DFT results

Task: estimate the PBEsol+DMFT result for cubic Co2GaAl(110) surface in Fm-3m (4.0 Å thin film).
Answer: electronic specific heat coefficient 39.260 mJ/(mol K²)

Task: estimate the r²SCAN result for orthorhombic Mn3Pd5 in Cmmm.
Answer: molar heat capacity at constant volume at 50 K 60.0 J/(mol K), molar heat capacity at constant volume at 100 K 136.0 J/(mol K), molar heat capacity at constant volume at 200 K 180.0 J/(mol K), molar heat capacity at constant volume at 298 K 190.4 J/(mol K), molar heat capacity at constant volume at 600 K 196.8 J/(mol K) and molar heat capacity at constant volume at 1000 K 198.4 J/(mol K)